r²SCAN+rVV10 predicts that Heusler Co2FeSi(110) grown on cubic Ca(110) has an interfacial work of separation of 2.05 J m⁻², a shortest interatomic distance across the interface of 2.75 Å and a work function of Co2FeSi minus that of Ca of 2.05 eV.